Calculated properties

## C11H13NO3 (space group P-1)
r²SCAN+rVV10 results
energy of formation: -0.30 eV per atom

## FeNa2Br4 (space group #65), Cl_Br defect (5-fold site), 6.25% Cl substitution
PBEsol+DMFT results
largest lasting moment of a d shell in the paramagnet: 3.893 μB
largest instantaneous moment of a d shell: 3.907 μB